Simulation summary

- Y3Fe4B4C3 in I4/mmm: r²SCAN unit cell volume (Z = 2) 336.6 Å³
- LuAgS2 in I41/amd: HSE06 unit cell volume 343.8 Å³, number of atoms in the cell 16
- Mg3BN3 in P4/mmm: HSE06 unit cell volume 74.53 Å³, number of formula units Z 1
- La3In2Al in P-3m1: HSE06 unit cell volume 178.9 Å³, number of formula units Z 1
- Ge3Sn3N8 in P-6: GGA-PBEsol unit cell volume 198.7 Å³, number of formula units Z 1
- LaTaO4 in I41/amd: PET-OMat-S (machine-learned potential) unit cell volume 404.2 Å³, number of formula units Z 4
- CoCu in P2/m: GGA-PBE unit cell volume (Z = 3) 68.68 Å³
- YCo2SiAs in I4mm: mBEEF unit cell volume (10 atoms) 148.3 Å³, volume per atom 14.83 Å³
- HgSCl in C2/m: r2SCAN+rVV10 unit cell volume (Z = 4) 275.0 Å³
- lanarkite (Pb2O(SO4)): HSE06 unit cell volume (Z = 4) 516.5 Å³, volume per atom 16.14 Å³
- CdPo in Fm-3m: r2SCAN+rVV10 unit cell volume (8 atoms) 238.8 Å³, volume per atom 29.85 Å³
- SiB6 in R-3m: r²SCAN unit cell volume (hexagonal axes) 428.0 Å³, number of atoms in the cell 42, volume per atom 10.19 Å³
- GeSiO4 in P312: r²SCAN unit cell volume 198.5 Å³, number of formula units Z 2
- Hf2TiSe3S3 in P1: HSE06+D3(BJ) unit cell volume (Z = 1) 190.9 Å³, volume per atom 21.21 Å³
- UVB4 in Pbam: r²SCAN unit cell volume (24 atoms) 241.4 Å³, volume per atom 10.06 Å³
- Rb2BaPuO6 in R-3: r²SCAN unit cell volume (hexagonal axes) 564.0 Å³, number of atoms in the cell 30
- ZrTiV3Co in R3m: r²SCAN unit cell volume (hexagonal axes) 268.5 Å³, number of atoms in the cell 18, volume per atom 14.92 Å³
- L21 YPd2In: BLYP unit cell volume 331.8 Å³, number of atoms in the cell 16
- Fe2Rh in Fd-3m: HSE06 unit cell volume 315.9 Å³, number of formula units Z 8, volume per atom 13.16 Å³
- CsTi2CP in P4mm: GGA-PBEsol unit cell volume 118.8 Å³, number of formula units Z 1
- Nb5W3 in R-3m: r²SCAN unit cell volume (hexagonal axes) 410.4 Å³, number of formula units Z 3
- Na3Al3Sb4 in I-43d: r²SCAN unit cell volume (40 atoms) 1018 Å³
- MnFe3PdNi5 in Pmm2: MACE-MPA-0 (machine-learned potential) unit cell volume 119.2 Å³, number of formula units Z 1
- MgBi2SnO6 in Cm: MACE-MPA-0 (machine-learned potential) unit cell volume 287.1 Å³, number of formula units Z 2
- BeCd2SeTe2 in Imm2: r²SCAN unit cell volume 342.2 Å³, number of atoms in the cell 12
- HfZrO4 in P-4m2: GGA-PBE unit cell volume (6 atoms) 68.32 Å³, volume per atom 11.39 Å³
- SrCa3Ga2 in Pmc21: r²SCAN unit cell volume 371.0 Å³, number of atoms in the cell 12
- InGaNAs in P3m1: GGA-PBEsol unit cell volume (4 atoms) 74.38 Å³, volume per atom 18.59 Å³
- PtCo2 in Cmcm: GGA-PBEsol unit cell volume (12 atoms) 145.6 Å³, volume per atom 12.14 Å³
- NbPtGe in Pnma: GGA-PBEsol unit cell volume 188.9 Å³, number of formula units Z 4, volume per atom 15.74 Å³
- InGaTe5 in I-4: PET-OMat-S (machine-learned potential) unit cell volume 500.1 Å³, number of formula units Z 2, volume per atom 35.72 Å³
- DyAgSi in P-62m: r²SCAN unit cell volume (Z = 3) 178.4 Å³